Within DFT-r2SCAN, Ca3Ni6As5 (space group Pmmn, #59) is found to have a resistivity times mean free path along worst axis of 32.3 ×10⁻¹⁶ Ω m².
Within r2SCAN+SOC, free holes in Ag2CdGeTe4 (space group I-4, #82) (remark: The undoped crystal's own electrons and holes change the coefficient by 10 μV/K or more up to 10¹⁸ per cm³ at 300 K, up to 10¹⁹ at 600 K and up to 10²⁰ at 900 K, and the second set's often at heavier doping and lower temperature too. Those values, of which some even have their sign reversed, hang on the gap, and on giving electrons and holes the same relaxation time. r2SCAN usually makes a gap too narrow. HSE06 gives these bands a gap of 0.61 eV) is found to have a highest power factor over relaxation time (300 K) of 5.2 ×10¹⁰ W/(m K² s), a highest power factor over relaxation time (600 K) of 16 ×10¹⁰ W/(m K² s) and a highest power factor over relaxation time (900 K) of 30 ×10¹⁰ W/(m K² s).
MgGeAs2 (space group I-42d) was studied in DFT (LDA), where its calculated widest gap near the Fermi level equals 0.592 eV and its calculated gap between filled and empty levels equals 0.592 eV.
ordered Ir2ZnSn0.5Ge0.5 (space group P4/mmm, #123) was studied in DFT-r2SCAN, where its bulk modulus equals 230 GPa.